Calculated properties

RuCoAl₂ (space group #123)
functional: GGA-PBEsol
conventional cell volume (4 atoms): 49.16 Å³
volume per atom: 12.29 Å³